compound  functional  remark  real part of the refractive index at 633 nm
(SnO2)0.61(GeO2)0.26(In2O3)0.13 glass  r2SCAN with HSE06's shift  a learned potential made the glass  2.017
amorphous Si63N19H10O8 at 2.493 g/cm³  r2SCAN with HSE06's shift  a learned potential made the glass; this method failed a lab check: refractive index  3.282
(In2O3)0.418(ZnO)0.582 glass  r2SCAN with HSE06's shift  a learned potential made the glass  2.173